Simulation summary

CdTe5Zn4 (P3m1) was studied in HSE06 + spin-orbit coupling, where its undoped thermopower at 900 K with ∇T along a equals -448 μV/K.